First-principles data

| formula | space group | functional | surface ionization energy [eV] |
|---|---|---|---|
| Cl$_{4}$KTl$_{3}$ (211) | Im-3m | r2SCAN+rVV10 | 5.72 |